Calculated properties

Formula & Symmetry & Method & Cell volume [Å³] & Number of formula units Z \\
\hline
orthorhombic SnGeO4 & Cmmm & r2SCAN+rVV10 & 1665 & 26 \\